DFT-r2SCAN predicts that Ta<sub>4</sub>V<sub>2</sub>MnCo<sub>5</sub> (Amm2, orthorhombic) (remark: another spin order may be lower) has a total spin moment of 4.90 μB/formula unit.